r2SCAN gives TiMnS8 (P422) a unit cell volume of 173.6 Å³, a number of atoms in the cell of 10 and a volume per atom of 17.36 Å³.
MS2 predicts that CoInSb (F-43m) has a volume of the unit cell of 226.9 Å³ and a number of formula units Z of 4.
PBEsol predicts that AgCuI2 (P3m1) has a volume of the conventional unit cell of 118.2 Å³ and a number of formula units Z of 1.
HSEsol predicts that La4RuNi3 (Pmm2) (remark: doubtful: it relaxed to a cell whose proportions differ from the given one's by over 8%) has a volume of the unit cell (Z = 1) of 175.3 Å³.